Computed values

Calculations on Nb substituting for In (Nb_In) (site 2 of 2) in In5Ti2 [P4/mbm] (Nb doping level: 10%) with DFT-r2SCAN yield a density of states within about 0.4 eV of the Fermi level of 0.716 states/eV per atom.

With DFT-r2SCAN, we obtain for VTa4MoC6 [P-3m1] a density of states within about 0.4 eV of the Fermi level of 0.416 states/eV per atom.

With DFT-r2SCAN, we obtain for FeCo2Ni2 [I4mm] a density of states within about 0.4 eV of the Fermi level of 0.848 states/eV per atom, a spin polarisation near the Fermi level of -66.30 % and a largest spin moment on one atom of 2.916 μB.

With HISS, we obtain for HfRhGe [Pnma] a density of states within about 0.4 eV of the Fermi level of 0.473 states/eV per atom.

With MS-PBEl, we obtain for Ge substituting for Ga (Ge_Ga) in Al5Ga [P-3m1] (1 of 4 replaced) a density of states within about 0.4 eV of the Fermi level of 0.411 states/eV per atom.

Calculations on Zn substituting for Ti (3-fold site) in Ti8C5 [R-3m] (1 in 16) with DFT-HSE06 yield a density of states within about 0.4 eV of the Fermi level of 0.343 states/eV per atom.

With r2SCAN+SOC, we obtain for In4TeS [Amm2] a density of states within about 0.4 eV of the Fermi level of 0.306 states/eV per atom.

Calculations on BaZrAu2Ga2 [Amm2] with DFT-HSE06 yield a density of states within about 0.4 eV of the Fermi level of 0.330 states/eV per atom.

With DFT-PBEsol, we obtain for Sn substituting for In (Sn_In) in InAg2Au [I-4m2] (1 of 8 replaced) a density of states within about 0.4 eV of the Fermi level of 0.278 states/eV per atom.

Calculations on ordered Au2Zn0.5Cd0.5O4 [F-43m] with rSCAN (remark: doubtful: the cells may be in different spin or electronic states, so their differences needn't come from the stated change) yield a density of states within about 0.4 eV of the Fermi level of 0.858 states/eV per atom.

Calculations on neutral interstitial Ga (Ga_i) in GaZn3Sr4 [Pmm2] (32-atom supercell) with r2SCAN+SOC yield a density of states within about 0.4 eV of the Fermi level of 0.730 states/eV per atom.

With vdW-DF3-opt1, we obtain for Ag2B [P63/mmc] a density of states within about 0.4 eV of the Fermi level of 0.341 states/eV per atom.